Computed values

formula  space group  method  result
Ca6YTe8  Fm-3m, No. 225  r²SCAN+rVV10  unit cell volume 2006 Å³; number of formula units Z 4
PbSi3Ge4  Pm, No. 6  PET-OMat-S (machine-learned potential)  unit cell volume (Z = 1) 195.4 Å³
TiPd4AuZn2  R-3m, No. 166  GGA-PBE  unit cell volume (hexagonal axes) 370.7 Å³; number of atoms in the cell 24; volume per atom 15.45 Å³
L21 Ni2TaAl  -  r²SCAN+rVV10  unit cell volume 207.2 Å³; number of atoms in the cell 16
Pt2GaSb  Pmn2_1, No. 31  PET-OMAD-S (machine-learned potential)  unit cell volume (Z = 2) 141.5 Å³; volume per atom 17.69 Å³
LaYSc2O6  P4/mmm, No. 123  GGA-PBEsol  unit cell volume 127.6 Å³; number of atoms in the cell 10
Sm2MgSi2  P4/mbm, No. 127  r²SCAN  unit cell volume (Z = 2) 230.0 Å³; volume per atom 23.00 Å³
InSiS3  P1, No. 1  r²SCAN  unit cell volume 244.1 Å³; number of atoms in the cell 10; volume per atom 24.41 Å³
Mo4Ru3Al  P4/mmm, No. 123  r²SCAN  unit cell volume 117.6 Å³; number of formula units Z 1
Pd2NiSi2  P3m1, No. 156  GGA-PBEsol  unit cell volume 150.7 Å³; number of formula units Z 2; volume per atom 15.07 Å³
Fe2Al3  P-3m1, No. 164  GGA-PBEsol  unit cell volume (Z = 1) 70.23 Å³; volume per atom 14.05 Å³
Nb11WB12  Amm2, No. 38  r²SCAN  unit cell volume (48 atoms) 542.9 Å³
cubic lanthanum ferrite  Pm-3m, No. 221  SevenNet-0 (machine-learned potential)  unit cell volume (5 atoms) 61.88 Å³
ZrTa2N  P4/nmm, No. 129  GGA-PBEsol  unit cell volume 120.5 Å³; number of formula units Z 2
K3TeO4F  P-43m  PET-OMat-S (machine-learned potential)  unit cell volume 191.2 Å³; number of atoms in the cell 9; volume per atom 21.25 Å³
CrMo4Ni  P3m1  SevenNet-0 (machine-learned potential)  unit cell volume 85.91 Å³; number of formula units Z 1